Simulation summary

β-zirconium nitride iodide; rev-vdW-DF2; unit cell volume (hexagonal axes): 383.7 Å³; number of formula units Z: 6; volume per atom: 21.32 Å³
LiGa₆Si [#166]; r²SCAN; unit cell volume (hexagonal axes, 48 atoms): 958.1 Å³
Cs2NH5 [Cm]; BLYP+D3(BJ) (remark: doubtful: it relaxed to a cell whose proportions differ from the given one's by over 8%); unit cell volume (16 atoms): 313.2 Å³; volume per atom: 19.58 Å³
RbHg₂ [#74]; r²SCAN; unit cell volume: 416.8 Å³; number of formula units Z: 4
cubic Laves phase HoAl₂; MACE-MPA-0 (machine-learned potential) (remark: not the ground state); unit cell volume: 485.6 Å³; number of atoms in the cell: 24
InAl₃Sb₄ [#25]; r2SCAN+D4; unit cell volume: 243.5 Å³; number of atoms in the cell: 8
RbKHfTaON3 [Pbca]; r²SCAN; unit cell volume (64 atoms): 1235 Å³
Ge₂Si₃ [#8]; r²SCAN; unit cell volume: 422.2 Å³; number of atoms in the cell: 20
Zr4NiCu [I422]; r2SCAN+rVV10; unit cell volume: 221.3 Å³; number of atoms in the cell: 12; volume per atom: 18.44 Å³
Sr₂ZrTiO₆ [#6]; r²SCAN; unit cell volume: 175.0 Å³; number of formula units Z: 1
Co₃Be₃SiB₂ [#189]; GGA-PBEsol; unit cell volume (Z = 1): 76.95 Å³
TaMnNi14 [P4/mmm]; r²SCAN; unit cell volume (Z = 1): 177.6 Å³
scheelite-type YVO4 [I41/a]; GGA-PBEsol; unit cell volume (Z = 4): 279.1 Å³; volume per atom: 11.63 Å³
LaCd₂ [#191]; r²SCAN; unit cell volume: 80.73 Å³; number of formula units Z: 1
BeTe (beryllium telluride) [#129]; PBEsol+D3; unit cell volume: 89.12 Å³; number of atoms in the cell: 4
CaHfN2 [R-3m]; DFT-LDA; unit cell volume (hexagonal axes): 148.9 Å³; number of atoms in the cell: 12
Ca2La2Ag2SeS5 [Cm]; GGA-PBEsol; unit cell volume: 564.6 Å³; number of formula units Z: 2
SrSn₂Se₃ [#26]; HSE; unit cell volume: 344.5 Å³; number of formula units Z: 2; volume per atom: 28.71 Å³
SrSc₂O₄ (strontium scandate) [#63]; r2SCANh; unit cell volume (Z = 4): 350.3 Å³
Al6PAs3Sb2 [P3m1]; GGA-PBE; unit cell volume (Z = 1): 302.0 Å³
In₄BiP₃ [#215]; BLYP; unit cell volume: 255.1 Å³; number of atoms in the cell: 8
AcLaTl₂S₄ [#10]; SG4; unit cell volume (Z = 1): 231.4 Å³
YbNi4B [P6/mmm]; r²SCAN; unit cell volume (Z = 2): 144.1 Å³
Y₂CoAg [#123]; GGA-PBEsol; unit cell volume: 81.74 Å³; number of formula units Z: 1